ZnSnS3 in R-3 by SevenNet-0 (machine-learned potential) (remark: doubtful: it relaxed to a cell whose proportions differ from the given one's by over 8%) → K0 19 GPa